DFT results

DFT (r2SCAN) run on HfZr2Pt4Sb4 in I-42m, at 300 K finished: phonon frequency at 50% of cumulative κ_lat (grain size 100 nm) = 56 cm⁻¹, phonon frequency at 90% of cumulative κ_lat (grain size 100 nm) = 141 cm⁻¹
DFT (r2SCAN) run on La3SbO7 in Cmcm, at 300 K finished: phonon frequency at 50% of cumulative κ_lat (grain size 100 nm) = 88 cm⁻¹, phonon frequency at 90% of cumulative κ_lat (grain size 100 nm) = 363 cm⁻¹
r2SCAN+U run on Li2NiW2O8 in P-1, at 300 K finished: phonon frequency at 50% of cumulative κ_lat (grain size 100 nm) = 79 cm⁻¹, phonon frequency at 90% of cumulative κ_lat (grain size 100 nm) = 306 cm⁻¹
r2SCAN+rVV10 run on Ca5Bi3F in I4/mcm, at 300 K finished: phonon frequency at 50% of cumulative κ_lat (grain size 100 nm) = 39 cm⁻¹, phonon frequency at 90% of cumulative κ_lat (grain size 100 nm) = 156 cm⁻¹